compound	space group	case	functional	remark	result
tetragonal Ca$_3$Sc$_2$O$_6$	I4/mmm	-	SG4	-	m$_h$* (harmonic average over directions) 1.224 m0
monoclinic YAu$_2$(SO$_4$)$_4$	C2/m	absolute temperature 300 K	r²SCAN	-	κ$_L$ 2.1 W m-1 K-1; isotopically pure κ$_{ph}$ 2.1 W m-1 K-1; κ$_L$ at 100 nm grain size 1.8 W m-1 K-1; thermal diffusivity due to phonons 1.1 mm²/s; constant-volume volumetric heat capacity ρc_v 1.94 MJ/(m³ K); C$_v$-weighted anharmonic phonon linewidth as % of frequency 2.6
monoclinic La$_2$WO$_6$	C2/c	-	r²SCAN	-	electron effective mass 4.70 m0
orthorhombic Ag$_5$PSe$_4$Cl$_2$	Amm2	-	r²SCAN shifted to the HSE06 gap	-	refractive index in the long-wavelength limit 2.52; high-frequency dielectric constant ε$_∞$ 6.37; 589 nm refractive index 2.80; long-wavelength Δn 0.079; optical birefringence at 589 nm 0.181; direct absorption onset at α = 1 μm⁻¹ 2.27 eV
triclinic C$_6$H$_6$Cl$_2$N$_2$O	P$\bar{1}$	-	LDA	doubtful	electron effective mass 3.93 m0
hexagonal NbCuB	P$\bar{6}$2m	-	HSE	doubtful: it includes the strain energy of another functional's geometry	enthalpy of formation -0.2 eV atom⁻¹
hexagonal ordered Ba$_{0.5}$Sr$_{0.5}$Cu$_2$Si	P$\bar{6}$m2	-	r²SCAN	-	spectral width of the hyperbolic regime 0.00 eV; mean imaginary dielectric constant ε₂ due to interband transitions at wavelengths of 800 to 2500 nm 20
Ti7VN8	Fm-3m	(111) surface, ending in half a plane of Ti over 4 N	r²SCAN	-	surface energy averaged over both terminations 3.11 J/m2; mean tensile surface stress τ (in-plane average) 0.1 N/m